formula & symmetry & method & Δ_SC [meV] & relative width of the superconducting gap distribution [%] & London penetration length [nm] & coherence length ξ [nm] & phonon-enhanced Sommerfeld coefficient [mJ/(K² mol of formula units)] & sum of the spin-up and spin-down DOS at the Fermi energy [per eV per atom] \\
\hline
Sr2CuGa7 & P-4m2, #115 & DFT (r2SCAN) & 0.21 & 37 & 53 & 450 & 12 & 0.31 \\